ScAg8Zn2 (C2/m) was studied in r²SCAN, where its real part of the dielectric constant at a wavelength of 633 nm equals -16 and its optical dielectric constant (imaginary part, 633 nm) equals 20.
Pd5Zn2 (C2/c, No. 15) was studied in r²SCAN, where its real part of the dielectric constant at a wavelength of 633 nm equals -8.4 and its optical dielectric constant (imaginary part, 633 nm) equals 20.
LaNiRhSi2 (I-4m2, No. 119) was studied in r²SCAN, where its real part of the dielectric constant at a wavelength of 633 nm equals 2.9 and its optical dielectric constant (imaginary part, 633 nm) equals 12.
FePd2 (I4/mmm) was studied in r²SCAN, where its real part of the dielectric constant at a wavelength of 633 nm equals -2.7 and its optical dielectric constant (imaginary part, 633 nm) equals 22.
Within r²SCAN, IrLa2Pt (P-3m1, No. 164) is found to have a real part of the dielectric constant at a wavelength of 633 nm of 3.3 and an optical dielectric constant (imaginary part, 633 nm) of 7.4.
La6Pd5Rh (Immm, No. 71) was studied in r²SCAN, where its real part of the dielectric constant at a wavelength of 633 nm equals 4.4 and its optical dielectric constant (imaginary part, 633 nm) equals 20.
Within r²SCAN, YIr2Al4 (Pnma) is found to have a real part of the dielectric constant at a wavelength of 633 nm of -6.6 and an optical dielectric constant (imaginary part, 633 nm) of 18.
Y4MgCu3 (Pmmm) was studied in r²SCAN, where its real part of the dielectric constant at a wavelength of 633 nm equals -1.9 and its optical dielectric constant (imaginary part, 633 nm) equals 11.
Rb2ScSe3 (Cmcm, No. 63) was studied in r²SCAN+rVV10, where its real part of the dielectric constant at a wavelength of 633 nm equals 2.7 and its optical dielectric constant (imaginary part, 633 nm) equals 0.49.
CoLaRu (Imma, No. 74) was studied in r²SCAN, where its real part of the dielectric constant at a wavelength of 633 nm equals 0.98 and its optical dielectric constant (imaginary part, 633 nm) equals 31.
TiNbCP (P-6m2) was studied in r²SCAN, where its real part of the dielectric constant at a wavelength of 633 nm equals 3.1 and its optical dielectric constant (imaginary part, 633 nm) equals 23.
Sr6In5Ga (Cmmm) was studied in r²SCAN, where its real part of the dielectric constant at a wavelength of 633 nm equals -8.9 and its optical dielectric constant (imaginary part, 633 nm) equals 9.3.
Within r²SCAN, Al7Zn3 (C2/m, No. 12) is found to have a real part of the dielectric constant at a wavelength of 633 nm of -36 and an optical dielectric constant (imaginary part, 633 nm) of 43.
Within r²SCAN, AuCaScSn (F-43m, No. 216) is found to have a real part of the dielectric constant at a wavelength of 633 nm of 2.8 and an optical dielectric constant (imaginary part, 633 nm) of 13.
Within r²SCAN, Sc4SiZn3 (R-3m, No. 166) is found to have a real part of the dielectric constant at a wavelength of 633 nm of 2.5 and an optical dielectric constant (imaginary part, 633 nm) of 21.
Within r²SCAN, AgAu4Zn10 (R-3m, No. 166) is found to have a real part of the dielectric constant at a wavelength of 633 nm of -17 and an optical dielectric constant (imaginary part, 633 nm) of 7.0.
B2 RhYb was studied in r²SCAN, where its real part of the dielectric constant at a wavelength of 633 nm equals -5.6 and its optical dielectric constant (imaginary part, 633 nm) equals 12.
Within r²SCAN, MoVZr (Imma, No. 74) is found to have a real part of the dielectric constant at a wavelength of 633 nm of -1.7 and an optical dielectric constant (imaginary part, 633 nm) of 39.
Al4Ni5Sc (P4/mmm, No. 123) was studied in r²SCAN, where its real part of the dielectric constant at a wavelength of 633 nm equals -0.88 and its optical dielectric constant (imaginary part, 633 nm) equals 8.8.
BiS2Ti (P2/c, No. 13) was studied in r²SCAN, where its real part of the dielectric constant at a wavelength of 633 nm equals -0.39 and its optical dielectric constant (imaginary part, 633 nm) equals 9.6.
Within r²SCAN, Ca3Ga3Pt (C2/m, No. 12) is found to have a real part of the dielectric constant at a wavelength of 633 nm of -6.8 and an optical dielectric constant (imaginary part, 633 nm) of 15.
Ge2Nb (Fddd, No. 70) was studied in r²SCAN, where its real part of the dielectric constant at a wavelength of 633 nm equals 9.9 and its optical dielectric constant (imaginary part, 633 nm) equals 29.
Within r²SCAN, Ti8FeAu3 (P4/mmm) is found to have a real part of the dielectric constant at a wavelength of 633 nm of 0.06 and an optical dielectric constant (imaginary part, 633 nm) of 31.
La8ZnAl2 (Immm) was studied in r²SCAN, where its real part of the dielectric constant at a wavelength of 633 nm equals -13 and its optical dielectric constant (imaginary part, 633 nm) equals 24.